- Hf2NiRu (space group P4/mmm): r²SCAN unscreened Drude plasma energy 3.53 eV, smallest principal value of unscreened ħω_p 3.21 eV, first (lowest) plasmon energy 12.83 eV, αs (opaque sample) 46 %, luminous transmittance of a 10 nm thick film 28 %, hyperbolic spectral bandwidth Δ(ħω) 0.00 eV
- La5MgAl3 intermetallic (space group P63/mcm, hexagonal): r²SCAN unscreened Drude plasma energy 2.19 eV, smallest principal value of unscreened ħω_p 2.01 eV, first (lowest) plasmon energy 12.00 eV, quasi-static Q_LSPR (−ε1/ε2) at 633 nm 0.27, αs (opaque sample) 38 %, luminous transmittance of a 10 nm thick film 21 %
- Ta6WRu5 (space group Immm): r²SCAN unscreened Drude plasma energy 4.11 eV, smallest principal value of unscreened ħω_p 3.58 eV, first (lowest) plasmon energy 16.38 eV, αs (opaque sample) 41 %, luminous transmittance of a 10 nm thick film 15 %, hyperbolic spectral bandwidth Δ(ħω) 0.00 eV
- ordered Sr0.5Ca0.5AuGe (space group P-3m1, trigonal): r²SCAN unscreened Drude plasma energy 4.32 eV, smallest principal value of unscreened ħω_p 2.52 eV, first (lowest) plasmon energy 3.19 eV, width of the transparent window on the high-energy side of the plasmon 0.00 eV, quasi-static Q_LSPR (−ε1/ε2) at 633 nm 0.37, αs (opaque sample) 47 %
- Fe4Rh (space group C2/m): r²SCAN unscreened Drude plasma energy 5.76 eV, smallest principal value of unscreened ħω_p 5.67 eV, first (lowest) plasmon energy 8.85 eV, quasi-static Q_LSPR (−ε1/ε2) at 633 nm 0.22, αs (opaque sample) 36 %, luminous transmittance of a 10 nm thick film 23 %
- barium iron oxide (Ba3Fe2O7) (space group I4/mmm, tetragonal): r2SCAN+U unscreened Drude plasma energy 2.09 eV, smallest principal value of unscreened ħω_p 0.67 eV, first (lowest) plasmon energy 3.66 eV, width of the transparent window on the high-energy side of the plasmon 0.00 eV, αs (opaque sample) 71 %, luminous transmittance of a 10 nm thick film 69 %
- CuAu6Sn intermetallic (space group P4/mmm, tetragonal): r²SCAN unscreened Drude plasma energy 6.99 eV, quasi-static Q_LSPR (−ε1/ε2) at 633 nm 0.81, αs (opaque sample) 25 %, luminous transmittance of a 10 nm thick film 32 %, hyperbolic spectral bandwidth Δ(ħω) 0.00 eV, average interband ε₂ between 800 and 2500 nm 34
- yttrium rhodium iridium boride (YRhIr2B2) (space group Cmmm, orthorhombic): r²SCAN unscreened Drude plasma energy 4.58 eV, smallest principal value of unscreened ħω_p 3.03 eV, αs (opaque sample) 42 %, luminous transmittance of a 10 nm thick film 25 %, average interband ε₂ between 800 and 2500 nm 28
- gold rhodium selenide (AuRh2Se4) (space group Fd-3m, cubic): r²SCAN unscreened Drude plasma energy 2.22 eV, first (lowest) plasmon energy 5.81 eV, αs (opaque sample) 55 %, luminous transmittance of a 10 nm thick film 28 %, average interband ε₂ between 800 and 2500 nm 14
- BaIrO3 (barium iridate) (space group C2/c, monoclinic): r²SCAN unscreened Drude plasma energy 1.08 eV, smallest principal value of unscreened ħω_p 0.82 eV, first (lowest) plasmon energy 1.24 eV, width of the transparent window on the high-energy side of the plasmon 0.00 eV, αs (opaque sample) 75 %, luminous transmittance of a 10 nm thick film 68 %
- Ca2PtCu3Sn4 (space group P-4m2): r²SCAN unscreened Drude plasma energy 5.52 eV, smallest principal value of unscreened ħω_p 3.96 eV, first (lowest) plasmon energy 12.38 eV, quasi-static Q_LSPR (−ε1/ε2) at 633 nm 0.90, αs (opaque sample) 34 %, luminous transmittance of a 10 nm thick film 43 %
- Ag5Al (space group P2/m): r²SCAN unscreened Drude plasma energy 7.51 eV, smallest principal value of unscreened ħω_p 7.12 eV, quasi-static Q_LSPR (−ε1/ε2) at 633 nm 2.3, αs (opaque sample) 19 %, luminous transmittance of a 10 nm thick film 38 %, hyperbolic spectral bandwidth Δ(ħω) 0.00 eV
- magnesium platinum antimonide (Mg8Pt6Sb) (space group R-3, rhombohedral): r²SCAN unscreened Drude plasma energy 4.13 eV, smallest principal value of unscreened ħω_p 3.46 eV, first (lowest) plasmon energy 14.96 eV, quasi-static Q_LSPR (−ε1/ε2) at 633 nm 0.53, αs (opaque sample) 33 %, luminous transmittance of a 10 nm thick film 31 %
- palladium tin telluride (PdSnTe4) (space group P2/m, monoclinic): r2SCAN+rVV10 unscreened Drude plasma energy 4.55 eV, smallest principal value of unscreened ħω_p 4.19 eV, first (lowest) plasmon energy 17.16 eV, quasi-static Q_LSPR (−ε1/ε2) at 633 nm 0.91, αs (opaque sample) 28 %, luminous transmittance of a 10 nm thick film 22 %
- Cu2HfGa intermetallic (space group P63/mmc, hexagonal): r²SCAN unscreened Drude plasma energy 4.03 eV, smallest principal value of unscreened ħω_p 3.80 eV, first (lowest) plasmon energy 14.58 eV, αs (opaque sample) 49 %, luminous transmittance of a 10 nm thick film 20 %, hyperbolic spectral bandwidth Δ(ħω) 0.00 eV
- δ-molybdenum mononitride (space group P63mc, hexagonal): r²SCAN unscreened Drude plasma energy 3.41 eV, smallest principal value of unscreened ħω_p 3.33 eV, first (lowest) plasmon energy 13.46 eV, quasi-static Q_LSPR (−ε1/ε2) at 633 nm 0.16, αs (opaque sample) 39 %, luminous transmittance of a 10 nm thick film 24 %
- Ca2Rh3Si (space group R-3m): r²SCAN unscreened Drude plasma energy 4.28 eV, smallest principal value of unscreened ħω_p 3.79 eV, first (lowest) plasmon energy 11.58 eV, quasi-static Q_LSPR (−ε1/ε2) at 633 nm 0.10, αs (opaque sample) 40 %, luminous transmittance of a 10 nm thick film 21 %
- strontium palladium platinum silicide (SrPdPt2Si2) (space group P-3m1, trigonal): r²SCAN unscreened Drude plasma energy 5.76 eV, smallest principal value of unscreened ħω_p 1.35 eV, first (lowest) plasmon energy 14.79 eV, quasi-static Q_LSPR (−ε1/ε2) at 633 nm 0.29, αs (opaque sample) 37 %
- potassium copper palladium bromide (K3Cu2PdBr9) (space group P-3m1, trigonal): r2SCAN+U+rVV10 unscreened Drude plasma energy 1.81 eV, first (lowest) plasmon energy 2.54 eV, width of the transparent window on the high-energy side of the plasmon 0.00 eV, quasi-static Q_LSPR (−ε1/ε2) at 633 nm 0.63, αs (opaque sample) 61 %, luminous transmittance of a 10 nm thick film 78 %
- GeSbS (space group C2/m, monoclinic): r2SCAN+rVV10 unscreened Drude plasma energy 3.70 eV, smallest principal value of unscreened ħω_p 1.05 eV, first (lowest) plasmon energy 17.04 eV, αs (opaque sample) 56 %, luminous transmittance of a 10 nm thick film 47 %, hyperbolic spectral bandwidth Δ(ħω) 1.73 eV
- La3CoBi intermetallic (space group Pm-3m, cubic): r2SCAN+rVV10 unscreened Drude plasma energy 2.68 eV, first (lowest) plasmon energy 9.72 eV, αs (opaque sample) 47 %, luminous transmittance of a 10 nm thick film 30 %, average interband ε₂ between 800 and 2500 nm 34
- Sc3Zn4Sn2 intermetallic (space group C2/m, monoclinic): r²SCAN unscreened Drude plasma energy 3.70 eV, smallest principal value of unscreened ħω_p 3.25 eV, first (lowest) plasmon energy 14.08 eV, αs (opaque sample) 47 %, luminous transmittance of a 10 nm thick film 26 %, hyperbolic spectral bandwidth Δ(ħω) 0.00 eV
- ZnGaAl4 intermetallic (space group Cmcm, orthorhombic): r²SCAN unscreened Drude plasma energy 8.49 eV, smallest principal value of unscreened ħω_p 8.30 eV, first (lowest) plasmon energy 14.78 eV, quasi-static Q_LSPR (−ε1/ε2) at 633 nm 1.6, αs (opaque sample) 12 %, luminous transmittance of a 10 nm thick film 9 %
- TaPd14Cu (space group P4/mmm): r²SCAN unscreened Drude plasma energy 4.26 eV, smallest principal value of unscreened ħω_p 3.74 eV, first (lowest) plasmon energy 8.19 eV, quasi-static Q_LSPR (−ε1/ε2) at 633 nm 0.51, αs (opaque sample) 31 %, luminous transmittance of a 10 nm thick film 20 %